formula; space group; system; theory; remark; result
CeCoSi2; Cmcm; -; OFR2; -; mean density of states in a window of roughly ±0.2 eV centred on EF 0.921 states/eV per atom
LiCr(PO4)(OH); P-1; -; HSE06; -; theoretical band-gap energy 4.78 eV
Co2RhAl; P4/mmm; -; r²SCAN+SOC; -; "mean density of states in a window of roughly ±0.2 eV centred on EF 0.643 states/eV per atom; maximum atom-resolved spin moment 1.864 Bohr magnetons; largest magnitude of the atomic orbital moment μL 0.072 Bohr magnetons"
Cs2EuMgSb2; P-4m2; -; r²SCAN+rVV10; -; me* 0.36 m₀
Hf25Si6.4Al2.4O66.3 glass; -; -; r²SCAN+rVV10; a learned potential made the glass; "harmonic cV at 100 K 0.128 J g⁻¹ K⁻¹; harmonic cV at 150 K 0.191 J g⁻¹ K⁻¹; harmonic cV at 200 K 0.242 J g⁻¹ K⁻¹; harmonic cV at 250 K 0.281 J g⁻¹ K⁻¹; harmonic cV at room temperature 0.311 J g⁻¹ K⁻¹; harmonic cV at 400 K 0.352 J g⁻¹ K⁻¹"
Cu16OsSi7O24; Pm; -; B3LYP; -; net magnetization 0.00 Bohr magnetons per atom
SrCa2YPt; P4/mmm; -; r2SCAN; -; "strontium 4d density of states at the Fermi energy per eV per strontium atom 0.84; calcium 3d density of states at the Fermi energy per eV per calcium atom 0.31; yttrium 4d density of states at the Fermi energy per eV per yttrium atom 0.83; platinum 5d density of states at the Fermi energy per eV per platinum atom 0.077"
Sc2IrPt; P4/mmm; -; r2SCAN; -; "interband contribution to ε2 at 0.5 eV 71; interband contribution to ε2 at 0.75 eV 32; interband contribution to ε2 at 1 eV 17; interband contribution to ε2 at 1.25 eV 14; interband contribution to ε2 at 1.5 eV 13; interband contribution to ε2 at 2 eV 8.8"
C2/m Al2O3(100) on F-43m InSb(100); -; -; r²SCAN+rVV10 with HSE06 band edges; -; "valence band step from InSb to Al2O3 -4.32 eV; conduction band step from InSb to Al2O3 2.23 eV"
Ag2In8Sn; P-1; -; r2SCAN; -; "shear modulus G 5.7 GPa; elastic modulus 16.4 GPa; Poisson ratio (ν) 0.44; calculated density 7.53 g cm⁻³; bulk modulus 41.6 GPa; Ranganathan–Ostoja-Starzewski anisotropy index 3.2"
Ag2Se2O7; P-1; -; r2SCAN; -; "electron DOS mass mde 0.43 m₀; Nc at room temperature 7e+18 cm^-3; energy difference between the first and second conduction bands 1.81 eV; mh* 6.7 m₀; density of states effective mass of holes 8.2 m₀; valence band effective density of states Nv at room temperature 5.9e+20 cm^-3"
NbNi4Ir; F-43m; -; r2SCAN; -; "minimum Ni–Ni interatomic distance 2.32 Å; shortest Nb–Ni bond length 2.74 Å; shortest Ni–Ir bond length 2.74 Å"
CaMnF6; R-3m; -; r2SCAN; -; frequency of the lowest Γ-point optical mode (negative values denote imaginary frequencies) -55.51 cm⁻¹
Ga2GeS; I-42d; valence-band holes; HSE06+SOC; -; "highest power factor normalised by the relaxation time at room temperature 29 ×10¹⁰ W/(m K² s); highest power factor normalised by the relaxation time at 600 K 65 ×10¹⁰ W/(m K² s); highest power factor normalised by the relaxation time at 900 K 93 ×10¹⁰ W/(m K² s)"
C9H13NO3; P21; -; r²SCAN+rVV10; -; "hole effective mass at 2 degrees from the crystallographic c direction 9.7 m₀; hole effective mass along the b axis 22 m₀"
Heusler Au2ZrIn; Fm-3m; -; r2SCAN; -; "first moment of the normalized gold partial phonon density of states 66 cm⁻¹; first moment of the normalized zirconium partial phonon density of states 137 cm⁻¹; first moment of the normalized indium partial phonon density of states 112 cm⁻¹"
interface of Ga0.6875Al0.3125P with AlP, strained to AlP (110); -; -; HSE06+SOC; -; "conduction band step from Ga0.6875Al0.3125P to AlP -0.408 eV; valence band step from AlP to Ga0.6875Al0.3125P 0.434 eV; theoretical bandgap of Ga0.6875Al0.3125P 2.224 eV; theoretical bandgap of AlP 2.250 eV"
C10H2Cl4F3NO2; P-1; -; r²SCAN+rVV10; -; "effective hole mass 9° away from the [10−1] direction 2.7 m₀; effective hole mass 21° away from the [1−10] direction 16 m₀; effective hole mass 27° away from the [111] direction 26 m₀"
Ti3SeCl7; P3; -; r²SCAN+U+rVV10; -; spontaneous magnetization 0.13 T
Co2Ni3Ir; Cmmm; -; r2SCAN; -; "shear modulus G 94.5 GPa; elastic modulus 250 GPa; Poisson ratio (ν) 0.32; calculated density 11.8 g cm⁻³; bulk modulus 232 GPa; Ranganathan–Ostoja-Starzewski anisotropy index 3.1"
wurtzite GaN; P63mc; O atom occupying a N lattice site paired with an Al atom occupying a Ga lattice site; HSE06; -; E_bind (Al_Ga^0 + O_N^+1 → (Al_Ga-O_N)^+1, positive = bound) 0.07 eV
SrPt2Ge2; P4/nmm; -; r2SCAN; -; "pressure coefficient of the highest-frequency mode 4.0 cm-1/GPa; −∂ln ν/∂ln V for the topmost phonon mode 2.08; minimum mode Grüneisen parameter for frequencies at or above 50 cm-1 0.5; volumetric elastic modulus 110 GPa"
HgInAsSe; R3m; -; r²SCAN+rVV10; -; "shear modulus G 21 GPa; elastic modulus 55 GPa"
La11Zn4In9; Cmmm; -; r2SCAN; -; "In 5s PDOS per atom integrated over occupied states 1.2; normalized first moment of the occupied In 5s projected density of states about EF -5.41 eV; In 5p PDOS per atom integrated over occupied states 2.1; normalized first moment of the occupied In 5p projected density of states about EF -1.64 eV"